Zr9N10 [R-3m], (0001) surface by DFT (r2SCAN) => molecular H₂O adsorption energy (DFT, r2SCAN) -0.82 eV